DFT results

compound & space group & functional & result \\
\hline
CaCu₃Pt₄O₁₂ & No. 204 & PET-OMat-S (machine-learned potential) & cell volume 438.5 Å³; number of atoms in the cell 40 \\
Tl₂IBr & No. 123 & r2SCAN+rVV10 & cell volume (4 atoms) 134.6 Å³ \\
Mg₄InGa₃Sb₄Se₄ & No. 6 & r2SCAN+rVV10 & cell volume (16 atoms) 452.5 Å³ \\
Zr6MnTe2 & P-62m & r2SCAN & cell volume (Z = 1) 194.6 Å³ \\